Calculated properties

Compound  Symmetry  Functional  E_form [eV per atom]
RbLuMgSe3  Cmcm  r²SCAN+rVV10  -1.77
HfFe6Ge6  P6/mmm  r²SCAN  -0.17